Computed values

Bi4Se5 [P-3m1]
functional: r2SCAN+rVV10
cell volume V (Z = 1): 258.7 Å³
volume per atom: 28.74 Å³

Y2HfNi9 [R-3m]
functional: DFT-r2SCAN
volume of the conventional unit cell (hexagonal axes): 491.4 Å³
number of atoms in the cell: 36

rock-salt SnSe [Fm-3m]
functional: DFT-PBEsol
volume of the unit cell (Z = 4): 210.8 Å³
volume per atom: 26.35 Å³

Be1 Cd2 S2 Se2 Zn1 [Pm]
functional: DFT-r2SCAN
unit cell volume (8 atoms): 179.0 Å³

ferrite (Fe)
functional: DFT (LDA)
unit cell volume: 20.90 Å³
number of atoms in the cell: 2
volume per atom: 10.45 Å³

Hg1 Mg1 O3 Zn1 [P3m1]
functional: DFT-r2SCAN
unit cell volume (6 atoms): 80.40 Å³

anatase-type ZrO2 [I41/amd]
functional: DFT-r2SCAN
cell volume (Z = 4): 172.6 Å³

Mg3ZnO3(OH)F [P-3m1]
functional: HSE06+D3
cell volume V: 371.2 Å³
number of atoms in the cell: 40
volume per atom: 9.280 Å³

Co1 H6 Rb1 V1 [C2/m]
functional: DFT-r2SCAN
volume of the unit cell: 347.0 Å³
number of atoms in the cell: 36
volume per atom: 9.640 Å³

B3 Ca2 N6 Na1 Sr2 [Fmmm]
functional: revTPSS
unit cell volume: 805.6 Å³
number of atoms in the cell: 56
volume per atom: 14.39 Å³

Y2Ru6Al3B [P-6m2]
functional: DFT-PBEsol
cell volume (Z = 1): 189.0 Å³

Cu1 Sn4 [Ccce]
functional: SOGGA
unit-cell volume: 458.1 Å³
number of formula units Z: 4

hcp Ni [P63/mmc]
functional: EAM (force field)
conventional cell volume: 21.98 Å³
number of atoms in the cell: 2

Be1 La1 Ru1 [P4/nmm]
functional: r2SCAN+rVV10
unit cell volume: 111.0 Å³
number of atoms in the cell: 6
volume per atom: 18.50 Å³

Ni1 Si1 W1 [Cmcm]
functional: DFT-PBE
cell volume V: 298.1 Å³
number of atoms in the cell: 24

Cd6 Te7 Zn1 [R3m]
functional: Stillinger-Weber (force field)
conventional cell volume (hexagonal axes, 42 atoms): 1389 Å³